Simulation summary

When YTiSbO6 (#163) is calculated with r2SCAN + SOC, the valence-band spin splitting is 0.00 meV, the spin-splitting parameter α of the valence band is 0.00 eV Å, the conduction-band spin splitting is 0.00 meV and the spin-splitting parameter α of the conduction band is 0.00 eV Å.
We ran r2SCAN + SOC on RbCdRhBr6 (#149) and found that its valence-band spin splitting is 5 meV and its conduction-band spin splitting is 1 meV.